r2SCAN run on SnLiF5 (C2/c) finished: rigidity modulus = 11.1 GPa, Young modulus = 28.1 GPa, Poisson's ratio ν = 0.27, ρ = 3.68 g cm⁻³, modulus of hydrostatic compression = 12.0 GPa, A^U = 8.0
PBEsol run on FeCeSrBaO6 (F-43m) finished: total magnetic moment per atom = 0.20 μB/atom
r2SCAN+rVV10 run on U3Tl3LiSe8 (R-3m) finished: Bader volume averaged over Li sites = 4.2 Å3, Bader volume averaged over Tl sites = 31.7 Å3, Bader volume averaged over U sites = 20.8 Å3, Bader volume averaged over Se sites = 35.3 Å3
r2SCAN + spin-orbit coupling run on rubidium hexafluorozirconate (P-3m1), hole transport (remark: The holes are so heavy that they may hop rather than move in bands, which the calculation assumes) finished: S (900 K, doping 1e+18 cm⁻³) = 952 uV/K, S (900 K, doping 1e+19 cm⁻³) = 754 uV/K, S (900 K, doping 1e+20 cm⁻³) = 555 uV/K, S (900 K, doping 1e+21 cm⁻³) = 357 uV/K